Simulation summary

formula	functional	energy referenced to the starting point [eV]
Si: silicon with 1 B and 2 O added, and 2 Si removed, in charge state −1, structure efa227	PBEsol	0.38